Zr2MoIn in P4/mmm by HSE -> unit cell volume (Z = 1) 81.43 Å³, volume per atom 20.36 Å³
Ca2Pd5In in I4/mmm by r²SCAN -> cell volume V 284.5 Å³, number of atoms in the cell 16, volume per atom 17.78 Å³
inverse Heusler Mn2RuSn by HISS -> cell volume V (Z = 4) 256.9 Å³
Hf2GeSiO8 in C2/m by vdW-DF-C09 -> volume of the unit cell 256.2 Å³, number of formula units Z 2
monoclinic copper germanium sulphide in Cc by r²SCAN -> unit cell volume (Z = 4) 438.7 Å³
InGa2AlSb4 in Cm by GGA-PBE -> unit cell volume (16 atoms) 506.3 Å³
TiOH2 in P4/mmm by LDA -> cell volume V 47.90 Å³, number of formula units Z 1
Sr2CN2BrI in Cm by optB86b-vdW -> conventional cell volume (14 atoms) 349.1 Å³